First-principles data

Task: estimate the r²SCAN result for LiCoH3 (Pm-3m).
Answer: magnetic moment 1.0 μB per formula unit